Computed values

hexagonal close-packed Y was studied in PBE, where its unit-cell volume equals 65.49 Å³ and its number of atoms in the cell equals 2.
O10 Ta3 V1 [Amm2] was studied in PET-OMAD-S (machine-learned potential), where its unit-cell volume equals 456.8 Å³, its number of atoms in the cell equals 28 and its volume per atom equals 16.31 Å³.
As1 Sb1 Te3 [C2/m] was studied in r²SCAN+rVV10, where its unit-cell volume equals 628.8 Å³ and its number of atoms in the cell equals 20.
Within r²SCAN+rVV10, Mg1 O20 V8 [Pm] is found to have a unit-cell volume (29 atoms) of 353.8 Å³.